DFT results

We ran r2SCAN meta-GGA on AlFeN2 (space group P-4m2, No. 115) and found that its net moment is 0.00 μB per formula unit.
We ran r2SCAN meta-GGA on MnSe (space group Cmc21, No. 36) and found that its net moment is 0.00 μB per formula unit.
When NaCdBi (space group F-43m) is calculated with r2SCAN meta-GGA, the net moment is 0.00 μB per formula unit.
We ran r²SCAN+rVV10 on Na2CdGe2S6 (space group Cc) and found that its net moment is 0.00 μB per formula unit.
When RuFeNi2O6 (space group R3, No. 146) is calculated with r²SCAN+U, the net moment is 4.0 μB per formula unit.
We ran HSE06 hybrid DFT on VNbO4 (space group Pbcn, No. 60) and found that its net moment is 1.00 μB per formula unit.
We ran DFT (PBE) on GaNbCo2 (space group Fm-3m, No. 225) and found that its net moment is 2.0 μB per formula unit.
We ran HSE06+D3 on Hf3Ni3Sb4 (space group I-43d) and found that its net moment is 0.00 μB per formula unit.
When Ta3Ti5Ba3NaO21 (space group Cmc21, No. 36) is calculated with r2SCAN meta-GGA, the net moment is 0.00 μB per formula unit.
When ZnCeLaCa (space group I4/mmm, No. 139) is calculated with PBEsol+U (remark: another spin order may be lower), the net moment is 1.23 μB per formula unit.
We ran r²SCAN+rVV10 on W2TeSe3 (space group P3m1, No. 156) and found that its net moment is 0.00 μB per formula unit.
We ran r²SCAN+rVV10 on AgLu3SiSe7 (space group P63, No. 173) and found that its net moment is 0.00 μB per formula unit.
We ran HSE06+D3 on GeSe2 (space group C2/c) and found that its net moment is 0.00 μB per formula unit.
We ran DFT (PBEsol) on BiNiO4 (space group I41md, No. 109) and found that its net moment is 0.86 μB per formula unit.
When Hf2Sc6Mg3Te16 (space group C2/m, No. 12) is calculated with r²SCAN+rVV10, the net moment is 0.00 μB per formula unit.
We ran optB86b-vdW on RhCoCs2S4 (space group Imm2, No. 44) (remark: another spin order may be lower) and found that its net moment is 1.23 μB per formula unit.
We ran SCAN on ReTaSe3Te (space group P3m1, No. 156) and found that its net moment is 0.00 μB per formula unit.
We ran vdW-DF-cx on Bi2OSe2 (space group P4/nmm, No. 129) and found that its net moment is 0.00 μB per formula unit.
When Na3FeP2O8 (space group C2/m, No. 12) is calculated with r2SCAN meta-GGA, the net moment is 0.00 μB per formula unit.
We ran HSEsol on Ga4SnS8 (space group R3m) and found that its net moment is 0.00 μB per formula unit.
We ran revPBE on CeB6 (space group Pm-3m) (remark: in its own antiferromagnetic order) and found that its net moment is 0.00 μB per formula unit.
When WMoV2O10 (space group P-4, No. 81) is calculated with LDA+SOC (remark: not the ground state), the net moment is 1.67 μB per formula unit.
When monoclinic BiBaO3 (space group C2/m, No. 12) is calculated with r²SCAN+rVV10, the net moment is 0.00 μB per formula unit.
We ran r2SCAN meta-GGA on bilayer manganite Mn2NdSr2O7 (remark: 4f moments left out; the magnetic order is undecided) and found that its net moment is 7.00 μB per formula unit.
We ran r²SCAN+rVV10 on Pd15MnSe32 (space group P1, No. 1) (remark: the magnetic order is undecided) and found that its net moment is 0.00 μB per formula unit.
When Cd2HgTe3 (space group Cc, No. 9) is calculated with r²SCAN+rVV10, the net moment is 0.00 μB per formula unit.
When Cr4CN3 (space group Pmmm, No. 47) is calculated with DFT (PBE) (remark: another spin order may be lower), the net moment is 6.83 μB per formula unit.
When NpScO4 (space group Cmmm, No. 65) is calculated with r²SCAN+U, the net moment is 0.00 μB per formula unit.
We ran HSE06 hybrid DFT on La4Ga3AlO12 (space group P-1) and found that its net moment is 0.00 μB per formula unit.
When MgCaBa3Si2N6 (space group P-1, No. 2) is calculated with r2SCAN meta-GGA, the net moment is 0.00 μB per formula unit.
When AuEuSi (space group P-6m2, No. 187) is calculated with r2SCAN meta-GGA, the net moment is 0.00 μB per formula unit.
We ran PBE+U on FeVRbF7 (space group Cmcm, No. 63) (remark: another spin order may be lower) and found that its net moment is 5.0 μB per formula unit.